First-principles data

Crystal	Space group	System	Theory	Electron effective mass [electron masses]
tetragonal AlAgTe₂	P4̄m2	-	mBEEF	0.14
Sr2SnF8	C2/m	-	DFT (r2SCAN)	0.77
B8 MgTe	-	uniaxial ε_[112̄0] = +2%, ε⊥ = 0	DFT (r2SCAN)	0.29
monoclinic ZrCdSi₂O₇	C2	-3% uniaxial deformation along [100]	BEEF-vdW	0.60
cubic Tl₅AsBr₈	F4̄3m	-	r2SCAN+rVV10	4.60
spinel Sc₂MgS₄	-	-	DFT (r2SCAN)	0.69
C12H22ClNO4	P21	-	r2SCAN+rVV10	36.00
cubic AmAgCs₂Br₆	Fm3̄m	-	r2SCAN+rVV10	7.20
monoclinic NpScLi₂Te₄	P2/m	-	r2SCAN+rVV10	0.44
monoclinic C₇H₅MnNO₅	P2₁/c	-	r2SCAN+rVV10	11.00
SrMnPF	P4/nmm	-	DFT (r2SCAN)	2.90
monoclinic RbLuSe₂O₈	C2/m	-	DFT (r2SCAN)	0.61